Computed values

GdNaBr4 (space group P-1); r2SCAN+rVV10; electron DOS mass m_de 40 m0; effective density of states for electrons at room temperature 6.4e+21 cm⁻³; energy offset of the next same-spin conduction band 0.00 eV; E_CBM(opposite spin) − E_CBM 0.74 eV; hole effective mass 2.3 m0; density-of-states mass m_d* for holes 2.0 m0
HgAsP (space group R3m); r2SCAN+rVV10; electron DOS mass m_de 0.78 m0; effective density of states for electrons at room temperature 1.7e+19 cm⁻³; energy of the next conduction band above the lowest one 1.39 eV; hole effective mass 0.32 m0; density-of-states mass m_d* for holes 1.9 m0; effective density of states in the valence band at room temperature 6.7e+19 cm⁻³
K2RbOBr (space group P4/mmm); r2SCAN+rVV10; electron DOS mass m_de 0.38 m0; effective density of states for electrons at room temperature 5.9e+18 cm⁻³; energy of the next conduction band above the lowest one 1.37 eV; hole effective mass 1.3 m0; density-of-states mass m_d* for holes 2.7 m0; effective density of states in the valence band at room temperature 1.1e+20 cm⁻³
Rb2Pu(PO4)2 (space group P-3); DFT (r2SCAN); electron DOS mass m_de 24 m0; effective density of states for electrons at room temperature 2.9e+21 cm⁻³; energy offset of the next same-spin conduction band 0.36 eV; E_CBM(opposite spin) − E_CBM 0.99 eV; hole effective mass 23 m0; density-of-states mass m_d* for holes 12 m0
K2SrCl4 (space group Pbam); r2SCAN+rVV10; electron DOS mass m_de 0.48 m0; effective density of states for electrons at room temperature 8.2e+18 cm⁻³; energy of the next conduction band above the lowest one 0.59 eV; hole effective mass 4.2 m0; density-of-states mass m_d* for holes 4.3 m0; effective density of states in the valence band at room temperature 2.3e+20 cm⁻³
WMgBaF7 (space group P2_1/c); r2SCAN+U; electron DOS mass m_de 0.54 m0; effective density of states for electrons at room temperature 9.9e+18 cm⁻³; energy offset of the next same-spin conduction band 0.79 eV; density-of-states mass m_d* for holes 36 m0; effective density of states in the valence band at room temperature 5.5e+21 cm⁻³; splitting between the top valence band and the next same-spin band 0.00 eV
SrAgCuSe2 (space group C2/m); DFT (r2SCAN); electron DOS mass m_de 0.17 m0; effective density of states for electrons at room temperature 1.8e+18 cm⁻³; energy of the next conduction band above the lowest one 0.29 eV; hole effective mass 0.50 m0; density-of-states mass m_d* for holes 1.7 m0; effective density of states in the valence band at room temperature 5.4e+19 cm⁻³
Tl2LiRbCl8 (space group R32); r2SCAN+rVV10; electron DOS mass m_de 0.71 m0; effective density of states for electrons at room temperature 1.5e+19 cm⁻³; energy of the next conduction band above the lowest one 0.30 eV; hole effective mass 2.7 m0; density-of-states mass m_d* for holes 3.8 m0; effective density of states in the valence band at room temperature 1.8e+20 cm⁻³
C12H8O14Sr2 (space group P-1); r2SCAN+rVV10; electron DOS mass m_de 8.9 m0; effective density of states for electrons at room temperature 6.7e+20 cm⁻³; energy of the next conduction band above the lowest one 1.04 eV; hole effective mass 2.6 m0; density-of-states mass m_d* for holes 3.1 m0; effective density of states in the valence band at room temperature 1.3e+20 cm⁻³
Ag3Er2CsTe5 (space group Cmcm); r2SCAN+rVV10; electron DOS mass m_de 0.84 m0; effective density of states for electrons at room temperature 1.9e+19 cm⁻³; energy of the next conduction band above the lowest one 0.00 eV; hole effective mass 0.38 m0; density-of-states mass m_d* for holes 0.49 m0; effective density of states in the valence band at room temperature 8.7e+18 cm⁻³
Ba4SbAsI2 (space group P2/m); r2SCAN+rVV10; electron DOS mass m_de 0.88 m0; effective density of states for electrons at room temperature 2.1e+19 cm⁻³; energy of the next conduction band above the lowest one 0.00 eV; hole effective mass 1.5 m0; density-of-states mass m_d* for holes 2.6 m0; effective density of states in the valence band at room temperature 1e+20 cm⁻³
Ba2NbSbO6 (space group Pmmn); DFT (r2SCAN); electron DOS mass m_de 1.2 m0; effective density of states for electrons at room temperature 3.5e+19 cm⁻³; energy of the next conduction band above the lowest one 0.20 eV; hole effective mass 0.78 m0; density-of-states mass m_d* for holes 0.81 m0; effective density of states in the valence band at room temperature 1.8e+19 cm⁻³
skutterudite Ge3Ir2Se3; DFT (r2SCAN); electron DOS mass m_de 0.88 m0; effective density of states for electrons at room temperature 2.1e+19 cm⁻³; energy of the next conduction band above the lowest one 0.00 eV; hole effective mass 0.18 m0; density-of-states mass m_d* for holes 0.16 m0; effective density of states in the valence band at room temperature 1.6e+18 cm⁻³
TiCr2FeO6 (space group P1); r2SCAN+U; electron DOS mass m_de 7.0 m0; effective density of states for electrons at room temperature 4.7e+20 cm⁻³; energy offset of the next same-spin conduction band 0.02 eV; E_CBM(opposite spin) − E_CBM 0.04 eV; hole effective mass 23 m0; density-of-states mass m_d* for holes 15 m0
VZnF5 (space group C2/c); r2SCAN+U; electron DOS mass m_de 27 m0; effective density of states for electrons at room temperature 3.5e+21 cm⁻³; energy offset of the next same-spin conduction band 1.15 eV; density-of-states mass m_d* for holes 42 m0; effective density of states in the valence band at room temperature 6.8e+21 cm⁻³; splitting between the top valence band and the next same-spin band 0.16 eV
FrAgPuS3 (space group Cmcm); r2SCAN+rVV10; electron DOS mass m_de 6.4 m0; effective density of states for electrons at room temperature 4.1e+20 cm⁻³; energy offset of the next same-spin conduction band 0.00 eV; E_CBM(opposite spin) − E_CBM 1.33 eV; hole effective mass 1.8 m0; density-of-states mass m_d* for holes 1.9 m0
PuPtCa2O6 (space group C2/m); DFT (r2SCAN); electron DOS mass m_de 7.5 m0; effective density of states for electrons at room temperature 5.1e+20 cm⁻³; energy offset of the next same-spin conduction band 0.00 eV; hole effective mass 2.5 m0; density-of-states mass m_d* for holes 5.3 m0; effective density of states in the valence band at room temperature 3e+20 cm⁻³
TcTlKF6 (space group P-31c); DFT (r2SCAN); electron DOS mass m_de 19 m0; effective density of states for electrons at room temperature 2e+21 cm⁻³; energy offset of the next same-spin conduction band 0.00 eV; hole effective mass 14 m0; density-of-states mass m_d* for holes 14 m0; effective density of states in the valence band at room temperature 1.3e+21 cm⁻³
SnCs2I4Br2 (space group C2/m); r2SCAN+rVV10; electron DOS mass m_de 0.29 m0; effective density of states for electrons at room temperature 3.8e+18 cm⁻³; energy of the next conduction band above the lowest one 3.93 eV; hole effective mass 0.94 m0; density-of-states mass m_d* for holes 1.8 m0; effective density of states in the valence band at room temperature 6.3e+19 cm⁻³
BiBa2O4 (space group C2); DFT (r2SCAN); electron DOS mass m_de 1.4 m0; effective density of states for electrons at room temperature 4.3e+19 cm⁻³; energy of the next conduction band above the lowest one 0.02 eV; hole effective mass 0.85 m0; density-of-states mass m_d* for holes 2.0 m0; effective density of states in the valence band at room temperature 7e+19 cm⁻³
RbHgRu2O8 (space group C2/m); DFT (r2SCAN); electron DOS mass m_de 9.3 m0; effective density of states for electrons at room temperature 7.1e+20 cm⁻³; energy offset of the next same-spin conduction band 0.18 eV; hole effective mass 4.4 m0; density-of-states mass m_d* for holes 4.9 m0; effective density of states in the valence band at room temperature 2.7e+20 cm⁻³
Cs3Ac3PuO8 (space group R-3m); DFT (r2SCAN); electron DOS mass m_de 10 m0; effective density of states for electrons at room temperature 8.1e+20 cm⁻³; energy offset of the next same-spin conduction band 0.10 eV; hole effective mass 5.3 m0; density-of-states mass m_d* for holes 8.7 m0; effective density of states in the valence band at room temperature 6.4e+20 cm⁻³
PuPa2O7 (space group R-3m); DFT (r2SCAN); electron DOS mass m_de 8.7 m0; effective density of states for electrons at room temperature 6.4e+20 cm⁻³; energy offset of the next same-spin conduction band 0.14 eV; hole effective mass 5.3 m0; density-of-states mass m_d* for holes 6.6 m0; effective density of states in the valence band at room temperature 4.2e+20 cm⁻³
Li3HTe (space group Pm-3m); DFT (r2SCAN); electron DOS mass m_de 2.2 m0; effective density of states for electrons at room temperature 8.2e+19 cm⁻³; energy of the next conduction band above the lowest one 0.00 eV; hole effective mass 0.39 m0; density-of-states mass m_d* for holes 1.3 m0; effective density of states in the valence band at room temperature 3.7e+19 cm⁻³